Computed values

Task: estimate the r2SCAN result for Pt2AgSn [Fm-3m].
Answer: mean Pt Bader volume 19.1 Å^3, mean Ag Bader volume 14.6 Å^3 and mean Sn Bader volume 15.0 Å^3

Q: What does r2SCAN+rVV10 give for an AlB2-type YSi<sub>2</sub>(11-20)/Pt<sub>3</sub>Te<sub>4</sub>(0001) stack?
A: The work per unit area to separate the interface into two free surfaces is 0.874 J/m², the shortest distance across the interface is 3.07 angstrom and the work function of the film minus that of the substrate is -0.934 eV.

Task: estimate the HSE06 result for cubic Cs<sub>2</sub>SrCaBr<sub>6</sub> [Fm-3m, cubic].
Answer: calculated minimum vertical band gap 5.449 eV

Task: estimate the HSE06 result for F on O's site next to Y on Sn's site in α-SnO [P4/nmm] (remark: F_O–Y_Sn(0) has rearranged away from the named sites; shallow levels aren't counted).
Answer: lowest stable charge state q<sub>min</sub> 0 e

Task: estimate the r2SCAN result for orthorhombic Er<sub>3</sub>Rh<sub>3</sub>Ga<sub>8</sub> [Immm, orthorhombic].
Answer: Er 5d electron count per atom (filled states) 2.0, DOS-weighted average of E − E<sub>F</sub> over occupied Er 5d states -2.73 eV, Rh 4d electron count per atom (filled states) 8.4, DOS-weighted average of E − E<sub>F</sub> over occupied Rh 4d states -2.65 eV, Ga 4s electron count per atom (filled states) 1.0 and DOS-weighted average of E − E<sub>F</sub> over occupied Ga 4s states -7.02 eV

Task: estimate the r2SCAN with HSE06 band edges result for N-site C in spinel silicon nitride (in the growth that favours it most).
Answer: formation energy (E<sub>F</sub> = E<sub>g</sub>/2) 2.41 eV

Q: What does r2SCAN+U+rVV10 give for triclinic C<sub>7</sub>H<sub>10</sub>CoN<sub>2</sub>O<sub>11</sub> [P-1, triclinic]?
A: The stiffness matrix element C<sub>11</sub> is 28.8 GPa, the stiffness matrix element C<sub>12</sub> is 19.9 GPa, the stiffness matrix element C<sub>13</sub> is 12.8 GPa, the stiffness matrix element C<sub>22</sub> is 49.3 GPa, the stiffness matrix element C<sub>23</sub> is 21.0 GPa and the stiffness matrix element C<sub>33</sub> is 70.0 GPa.

Q: What does r2SCAN+rVV10 give for cubic SrPt<sub>4</sub>Bi<sub>12</sub> [Im-3, cubic]?
A: The reflectivity at 450 nm is 56 %, the reflectivity at 550 nm is 61 %, the reflectivity at 633 nm is 62 % and the reflectivity at 650 nm is 62 %.

Q: What does r2SCAN+rVV10 with HSE06 band edges give for a ZrB<sub>12</sub>(100)/TiO<sub>2</sub>(112) (I4<sub>1</sub>/amd) Schottky contact (remark: this method failed a lab check: a barrier's change between two metals on one substrate)?
A: The Schottky barrier to the conduction band is 0.16 eV and the Schottky barrier to the valence band is 3.43 eV.

Q: What does HSE06 give for C5H10N2O6 [P21]?
A: The calculated energy band gap is 6.58 eV.

Q: What does r2SCAN give for SrSbF7 [P-1]?
A: The bulk/shear modulus ratio is 2.54, the v<sub>l</sub> is 3.55 km/s, the transverse acoustic velocity is 1.81 km/s, the v<sub>m</sub> is 2.02 km/s, the Debye temperature is 245 K and the κ<sub>ph</sub>,min is 0.66 W/(m·K).

Task: estimate the r2SCAN result for the (211) surface of Zr2VSi2 [P4/mbm].
Answer: surface energy per unit area 1.97 J/m²

Q: What does r2SCAN give for monoclinic Ca<sub>2</sub>ZnP<sub>2</sub> [P2<sub>1</sub>/c, monoclinic]?
A: The incompressibility is 60 GPa.

Task: estimate the r2SCAN result for a (100)-oriented surface of tetragonal Ni<sub>8</sub>Ir [I4/mmm, tetragonal] (terminated by 3 Ni over Ni<sub>2</sub>Ir).
Answer: Ni magnetic moment (topmost sites, within atomic spheres) 0.98 μB and Ir magnetic moment (topmost sites, within atomic spheres) 0.87 μB

Task: estimate the r2SCAN+rVV10 result for rhombohedral PbUSn<sub>2</sub>S<sub>6</sub> [R3, rhombohedral].
Answer: Sn 5s electron count per atom (filled states) 1.8, centroid of the occupied Sn 5s PDOS (E<sub>VBM</sub> = 0) -5.17 eV, Sn 5p electron count per atom (filled states) 1.6, S 3p electron count per atom (filled states) 4.5 and centroid of the occupied S 3p PDOS (E<sub>VBM</sub> = 0) -2.66 eV

Task: estimate the r2SCAN with HSE06 band edges result for the Ir vacancy in orthorhombic IrPTe [Pbca, orthorhombic] (in the growth that favours it most) (remark: further charges may be stable).
Answer: formation energy (E<sub>F</sub> = E<sub>g</sub>/2) 3.61 eV

Task: estimate the r2SCAN result for La3Ta2P2N4 [I4/mmm].
Answer: ω<sub>p</sub> 2.27 eV, √⟨v_F²⟩ 4.97 ×10⁵ m/s, ρ·λ 49.3 ×10⁻¹⁶ Ω m², ω<sub>p</sub>,min 0.30 eV, Drude plasma energy (maximum over directions) 2.77 eV and ρλ product along the best axis 33.3 ×10⁻¹⁶ Ω m²

Q: What does r2SCAN give for tetragonal MgCo<sub>4</sub>Al<sub>8</sub> [I4/mmm, tetragonal] (remark: metallic, and in good metals electrons carry most of the heat)?
A: The bulk/shear modulus ratio is 1.68, the v<sub>l</sub> is 7.34 km/s, the transverse acoustic velocity is 4.23 km/s, the v<sub>m</sub> is 4.69 km/s, the Debye temperature is 584 K and the κ<sub>ph</sub>,min is 1.5 W/(m·K).

Q: What does r2SCAN+rVV10 give for orthorhombic La<sub>5</sub>Ge<sub>2</sub>Sb<sub>2</sub> [Cmce, orthorhombic]?
A: The unsigned quadrupole coupling constant (QCC) of Sb is 68.8 MHz and the highest ν<sub>NQR</sub>(Sb) is 18.4 MHz.

Q: What does PBEsol give for neutral Li in an interstitial position in monoclinic Cu<sub>2</sub>Ti<sub>3</sub>O<sub>8</sub> [C2/m, monoclinic] (26-atom cell, from the pure elements) (remark: not the ground state)?
A: The E<sub>f</sub> is -3.19 eV.

Task: estimate the r2SCAN result for tetragonal Ni<sub>2</sub>CoGe [I4/mmm, tetragonal].
Answer: cobalt electric field gradient (V<sub>zz</sub>) 0.54 ×10²¹ V/m², quadrupole asymmetry parameter for cobalt 0.00, unsigned quadrupole coupling constant (QCC) of Co 5.48 MHz, highest ν<sub>NQR</sub>(Co) 1.17 MHz, germanium electric field gradient (V<sub>zz</sub>) -0.32 ×10²¹ V/m² and quadrupole asymmetry parameter for germanium 0.00

Task: estimate the r2SCAN result for hexagonal ZrRu<sub>6</sub>P<sub>4</sub> [P-6m2, hexagonal].
Answer: reflectivity at 450 nm 56 %, reflectivity at 550 nm 52 %, reflectivity at 633 nm 53 % and reflectivity at 650 nm 54 %

Q: What does r2SCAN+U give for tetragonal Sr<sub>3</sub>FeTiO<sub>7</sub> [I4mm, tetragonal]?
A: The incompressibility is 146 GPa.

Task: estimate the r2SCAN+SOC result for cubic Fr<sub>4</sub>H<sub>3</sub>F [Pm-3m, cubic].
Answer: r2SCAN gap with SOC 2.14 eV

Task: estimate the r2SCAN+rVV10 result for orthorhombic InSn<sub>3</sub>Bi [Pnma, orthorhombic].
Answer: distance between the nearest indium and tin atoms 3.13 angstrom, distance between the nearest indium and bismuth atoms 3.15 angstrom and first-neighbor distance r(Sn–Sn) 3.16 angstrom

Q: What does r2SCAN shifted to the HSE06 gap give for cubic La<sub>8</sub>GaAl<sub>7</sub>O<sub>24</sub> [Pm-3m, cubic]?
A: The long-wavelength refractive index is 2.04, the clamped-ion dielectric permittivity ε(∞) is 4.18, the n(589 nm) is 2.08, the V<sub>d</sub> is 42, the direct absorption onset at α = 1 μm⁻¹ is 5.74 eV and the calculated absorption onset energy minus bandgap is 0.90 eV.

Q: What does r2SCAN with HSE06 band edges give for the O vacancy in tetragonal double perovskite Sr<sub>2</sub>GaSbO<sub>6</sub> (site 4e at 0 0 0.25) (remark: further charges may be stable)?
A: The (2+/1+) thermodynamic transition level above the valence band edge is 2.37 eV, the (2+/1+) thermodynamic transition level below the conduction band edge is 0.87 eV, the (1+/0) thermodynamic transition level above the valence band edge is 2.43 eV and the (1+/0) thermodynamic transition level below the conduction band edge is 0.81 eV.

Task: estimate the vdW-DF3-opt2 result for trigonal As<sub>2</sub>Se<sub>3</sub> (arsenic triselenide) [P-3m1, trigonal].
Answer: single-crystal elastic constant C33 48.01 GPa, single-crystal elastic constant C44 8.77 GPa and Poisson's ratio (Hill) 0.293
When As2Se3 (amorphous, glass) is measured, the Poisson's ratio is 0.288.

Q: What does r2SCAN+rVV10 give for trigonal SrAt<sub>2</sub> (strontium astatide) [P-3m1, trigonal]?
A: The one-dimensional rms displacement of Sr atoms at 0 K is 0.051 angstrom and the one-dimensional rms displacement of At atoms at 0 K is 0.046 angstrom.

Q: What does r2SCAN+rVV10 give for tetragonal RbKAu<sub>4</sub>As<sub>2</sub> [I-4, tetragonal]?
A: The Rb 4p electron count per atom (filled states) is 6.0, the centroid of the occupied Rb 4p PDOS (E<sub>VBM</sub> = 0) is -12.07 eV, the K 3p electron count per atom (filled states) is 6.0, the centroid of the occupied K 3p PDOS (E<sub>VBM</sub> = 0) is -15.09 eV, the Au 5d electron count per atom (filled states) is 9.6 and the centroid of the occupied Au 5d PDOS (E<sub>VBM</sub> = 0) is -4.35 eV.

Q: What does r2SCAN+U give for Ni3Pa2O8 [C2/m]?
A: The enthalpy of formation is -2.57 eV atom⁻¹.

Task: estimate the r2SCAN result for orthorhombic Zr<sub>2</sub>TiGa<sub>2</sub> [Immm, orthorhombic].
Answer: unsigned quadrupole coupling constant (QCC) of Ti 9.65 MHz, highest ν<sub>NQR</sub>(Ti) 1.99 MHz, gallium electric field gradient (V<sub>zz</sub>) 2.10 ×10²¹ V/m², quadrupole asymmetry parameter for gallium 0.78, unsigned quadrupole coupling constant (QCC) of Ga 8.66 MHz and highest ν<sub>NQR</sub>(Ga) 4.75 MHz